First-principles data

compound  space group  theory  ωp [eV]  r.m.s. Fermi speed [×10⁵ m/s]  ρ0 × λ [×10⁻¹⁶ Ω m²]  lowest plasma frequency ωp [eV]  maximum Drude plasma frequency [eV]  product of bulk resistivity and mean free path (ρ0λ) along the optimal axis [×10⁻¹⁶ Ω m²]
hexagonal Laves phase LuOs2  -  r²SCAN  3.99  3.32  10.9  3.19  5.23  6.49
tetragonal Ca2MgGa3Al4  No. 115  r²SCAN  3.77  7.10  26.5  1.91  4.41  19.8